When Ag2NiSn (P4/nmm) is calculated with r2SCAN, the unit-cell volume (8 atoms) is 133.0 Å³.